Calculations on Ba<sub>4</sub>TeSe<sub>3</sub> (space group Pmmm) with r2SCAN+rVV10 yield a mean on site force constant (Ba) of 65 N/m, a mean on site force constant (Te) of 71 N/m and a mean on site force constant (Se) of 53 N/m.

Calculations on Cu6InO8 (space group Fm-3m) with r2SCAN meta-GGA yield a mean on site force constant (Cu) of 262 N/m, a mean on site force constant (In) of 227 N/m and a mean on site force constant (O) of 205 N/m.

With r2SCAN meta-GGA, we obtain for CsAsOF4 (space group P21/c) a mean on site force constant (Cs) of 32 N/m, a mean on site force constant (As) of 737 N/m, a mean on site force constant (O) of 306 N/m and a mean on site force constant (F) of 164 N/m.

Calculations on CsLuCdTe<sub>3</sub> (space group Cmcm) with r2SCAN+rVV10 yield a mean on site force constant (Cs) of 24 N/m, a mean on site force constant (Lu) of 84 N/m, a mean on site force constant (Cd) of 87 N/m and a mean on site force constant (Te) of 84 N/m.

With r2SCAN meta-GGA, we obtain for ε-Cu3Sn (space group Pmmn) a mean on site force constant (Cu) of 74 N/m and a mean on site force constant (Sn) of 131 N/m.

With r2SCAN meta-GGA, we obtain for Ta<sub>2</sub>Ni<sub>3</sub>S<sub>8</sub> (space group Pbam) a mean on site force constant (Ni) of 210 N/m, a mean on site force constant (Ta) of 331 N/m and a mean on site force constant (S) of 179 N/m.

With r2SCAN+U, we obtain for brownmillerite-type Sr<sub>2</sub>MnAlO<sub>5</sub> a mean on site force constant (Sr) of 137 N/m, a mean on site force constant (Mn) of 284 N/m, a mean on site force constant (Al) of 452 N/m and a mean on site force constant (O) of 196 N/m.

Calculations on Sr<sub>4</sub>SnS<sub>5</sub> (space group I4) with r2SCAN+rVV10 yield a mean on site force constant (Sr) of 85 N/m, a mean on site force constant (Sn) of 67 N/m and a mean on site force constant (S) of 77 N/m.

With r2SCAN meta-GGA, we obtain for zincblende BePo a mean on site force constant (Be) of 91 N/m and a mean on site force constant (Po) of 127 N/m.

Calculations on Cd<sub>2</sub>Ru(CN)<sub>6</sub> (space group P-31m) with r2SCAN meta-GGA yield a mean on site force constant (Cd) of 101 N/m, a mean on site force constant (Ru) of 574 N/m, a mean on site force constant (C) of 689 N/m and a mean on site force constant (N) of 602 N/m.

With r2SCAN+rVV10, we obtain for orthorhombic K3LuSb2 (space group Ibam, #72) a mean on site force constant (K) of 23 N/m, a mean on site force constant (Lu) of 120 N/m and a mean on site force constant (Sb) of 74 N/m.